{"compound": "defect chalcopyrite HgGa2S4", "space_group": "I-4", "method": "r²SCAN", "electron DOS mass mde [mₑ]": 0.22, "300 K effective density of conduction-band states NC [cm⁻³]": 2.6e+18, "energy offset of the second conduction band from the first [eV]": 1.87, "effective hole mass [mₑ]": 1.3, "hole DOS effective mass [mₑ]": 3.3, "effective density of states in the valence band at 300 K [cm⁻³]": 1.5e+20}
{"compound": "NaAgBi2S4", "space_group": "I-4m2", "method": "r²SCAN", "electron DOS mass mde [mₑ]": 1.2, "300 K effective density of conduction-band states NC [cm⁻³]": 3.5e+19, "energy offset of the second conduction band from the first [eV]": 0.04, "effective hole mass [mₑ]": 0.60, "hole DOS effective mass [mₑ]": 2.1, "effective density of states in the valence band at 300 K [cm⁻³]": 7.7e+19}